Computed values

| Formula | Space group | Theory | Net magnetic moment [μB per formula unit] |
|---|---|---|---|
| KTiCd5 | P-1 | r2SCAN meta-GGA | 0.00 |